formula  space group  system  theory  near-Fermi-level density of states (DOS, window half-width ≈ 0.4 eV) [states/eV per atom]
AgBi2F8  C2/m  neutral F vacancy (next to 2 Ag), 33-atom cell  HSE  0.107